Calculated properties

- N2O3Ti3 (#63): DFT (r2SCAN) VBM shift per unit temperature at room temperature excluding lattice expansion -0.01 meV/K, VBM ZPR (fixed lattice) 114 meV, electron–phonon renormalisation of the valence band maximum at room temperature with fixed lattice parameters 105 meV
- O26Sn4Ti9 (#12): B3LYP (remark: without LO-TO splitting) highest optical phonon frequency at Γ 780 cm-1
- Cl2H6MgN2 (#12), O on the Cl site: r2SCAN+rVV10 with HSE06 band edges (remark: The perfect crystal gains by a distortion that a defect or a carrier set off in another calculation, so it is probably unstable at 0 K, and these numbers are for the undistorted form) zero-phonon line (ZPL) for electron capture at q = 0 3.68 eV, relaxation energy for electron capture in charge state 0 1.65 eV, ⟨ħω⟩ (e⁻ capture, initial q = 0) 57 meV, configuration-coordinate crossing-point barrier for electron capture by the 0 charge state 0.63 eV, luminescence peak if a centre of charge 0 captures an electron radiatively 2.03 eV, emission linewidth at room temperature for electron capture by the 0 charge state 0.81 eV
- FInO3Te (#14), negative charge carriers (e⁻): r2SCAN + SOC (PF/τ)_max (300 K) 9.5 ×10¹⁰ W/(m K² s), (PF/τ)_max (600 K) 21 ×10¹⁰ W/(m K² s), (PF/τ)_max (900 K) 30 ×10¹⁰ W/(m K² s)